DFT results

Crystal & Space group & Case & Theory & Remark & Result \\
\hline
Mg$_2$PN$_3$ & Cmc2$_1$ & (010)-oriented surface, terminated by N over Mg$_2$P & r2SCAN & - & surface energy γ 1.6 J/m^2 \\
LiYF$_4$(112) (scheelite structure)–RuAl(110) interface & - & - & r²SCAN+rVV10 & this method failed a lab check: a work of adhesion's change between two substrates & work of separation 0.510 J/m^2; adhesion energy W$_{ad}$ (capped at twice the metal's surface energy) 0.506 J/m^2; Young's contact angle 144 degrees \\
SrMoN$_3$ & P1 & strontium vacancy (V$_\text{Sr}$), crystallographic site 1a located at 0.06, 0.54, 0.47 & r²SCAN with HSE06 band edges & further charges may be stable & charge-state transition level (2-/1-) referenced to the VBM 1.03 eV; charge-state transition level (2-/1-) under the CBM 0.39 eV \\
Y$_2$ZrP$_3$ & I4/mmm & - & r2SCAN & without LO-TO splitting & top zone-centre optical mode 334 cm-1 \\
orthorhombic MnMoB2 & Amm2, orthorhombic & - & r2SCAN & - & free-carrier plasma energy without interband screening 2.38 eV; minimum principal-axis bare plasma energy ħω_p,min 2.26 eV; lowest plasmon energy ħω_pl 23.91 eV; solar absorptance of an opaque sample 42 %; visible light transmittance of a 10 nm film 17 %; width of the hyperbolic region 0.00 eV \\
MgHgO$_2$ & R$\bar{3}$m & lanthanum at the mercury position (La$_\text{Hg}$), μ$_i$ fixed by the host's decomposition phases & r²SCAN with HSE06 band edges & further charges may be stable & E$_f$(q = +2, E$_F$ = E$_{VBM}$) 2.35 eV; E$_f$(q = +1, E$_F$ = E$_{VBM}$) 2.58 eV \\
AgAu4Zn & C2/m & - & r2SCAN & - & ε′(633 nm) -16; imaginary relative permittivity (2nk) at 633 nm 3.9 \\
In2CS & I-42d & - & SevenNet-l3i5 (machine-learned potential) & - & VRH shear modulus G 34.41 GPa; E$_{VRH}$ 90.64 GPa; elastic constant C$_{11}$ 116.7 GPa; elastic constant C$_{12}$ 66.34 GPa; elastic constant C$_{13}$ 67.80 GPa; elastic constant C$_{33}$ 106.6 GPa \\
orthorhombic lanthanum titanium trioxide & - & - & r²SCAN+rVV10 & - & majority-minus-minority spin polarisation of the current 0.00 %; rms group velocity of electrons at the Fermi energy 1.11 10⁵ m/s; ω$_p$,min over all directions 0.49 eV; ρ$_{0λ}$ 203.5 10⁻¹⁶ Ω m²; (ρλ)_min (best transport axis) 185.1 10⁻¹⁶ Ω m²; resistivity scaling figure of merit ρ$_0$ × λ (worst axis) 226.1 10⁻¹⁶ Ω m² \\
Ti2Fe2Ni2GaAl & P-4m2 & - & r2SCAN & - & nearest-neighbour Fe–Ga distance 2.53 angstrom; nearest-neighbour Ni–Al distance 2.53 angstrom; nearest-neighbour Ti–Fe distance 2.53 angstrom; nearest-neighbour Ti–Ni distance 2.53 angstrom \\
MnScInF$_6$ & P312 & - & r²SCAN+U and HSE06 & signs depend on the cell's orientation & piezoelectric strain tensor component d$_{14}$ 0.1 pC/N; piezoelectric strain tensor component d$_{22}$ 6.7 pC/N \\
Cs$_2$Cu$_2$PaS$_4$ & C2/m & - & r²SCAN+rVV10 & - & average net Bader charge per Cs atom 0.77 e; average net Bader charge per Cu atom 0.47 e; average net Bader charge per Pa atom 2.12 e; average net Bader charge per S atom -1.15 e \\